First-principles data

When KAgF4 (I4/mcm) is calculated with r2SCAN, the unit-cell volume is 394.6 Å³ and the number of formula units Z is 4.

When Ti3VN4 (Pm-3m) is calculated with r2SCAN, the volume of the conventional unit cell (8 atoms) is 75.12 Å³.

When GeSiC (P3m1, trigonal) is calculated with PET-OMat-S (machine-learned potential), the volume of the conventional unit cell is 85.02 Å³ and the number of atoms in the cell is 6.

When the Mo-Ru compound MoRu (R3̄m, rhombohedral) is calculated with PET-OMat-S (machine-learned potential), the unit cell volume (hexagonal axes, Z = 3) is 88.64 Å³ and the volume per atom is 14.77 Å³.